First-principles data

| formula | space group | system | theory | remark | result |
|---|---|---|---|---|---|
| Ruddlesden-Popper Ba$_2$SnO$_4$ | - | barium on the tin site | r2SCAN with HSE06 band edges | - | 0–0 transition energy for electron capture starting from charge state -1 2.04 eV; lattice relaxation energy for electron capture by the -1 charge state 0.55 eV; average vibrational quantum for electron capture by a centre of charge -1 58 meV; classical barrier height E$_b$ for radiationless electron capture at defect charge -1 1.00 eV; emission peak energy for radiative electron capture in charge state -1 1.49 eV; spectral width of the emission at T = 300 K (e⁻ capture, initial q = -1) 0.47 eV |
| Ag$_2$MgSnS$_4$ | I$\bar{4}$ | tin on the magnesium site | r2SCAN with HSE06 band edges | further charges may be stable | 0–0 transition energy for electron capture starting from charge state +2 1.00 eV; lattice relaxation energy for electron capture by the +2 charge state 0.40 eV; average vibrational quantum for electron capture by a centre of charge +2 26 meV; HR factor S, lower limit (e⁻ capture, charge state +2) 15.1; classical barrier height E$_b$ for radiationless electron capture at defect charge +2 0.23 eV; emission peak energy for radiative electron capture in charge state +2 0.60 eV |
| ordered CdSe$_{0.75}$S$_{0.25}$ | Pmn2$_1$ | cadmium vacancy, Wyckoff site 2a, x = 0, y = 0.16, z = 0 | r2SCAN+rVV10 with HSE06 band edges | further charges may be stable | 0–0 transition energy for electron capture starting from charge state -1 0.70 eV; lattice relaxation energy for electron capture by the -1 charge state 0.52 eV; average vibrational quantum for electron capture by a centre of charge -1 13 meV; HR factor S, lower limit (e⁻ capture, charge state -1) 40.8; classical barrier height E$_b$ for radiationless electron capture at defect charge -1 0.02 eV |
| AuAlTe$_2$ | P4$_2$/m | aluminum on the tellurium site | r2SCAN+rVV10 with HSE06 band edges | further charges may be stable; From another starting structure this defect rearranged the whole cell, so a lower form exists, its energies are upper limits, and its levels may be wrong | ZPL energy for hole capture by the 0 charge state 1.33 eV |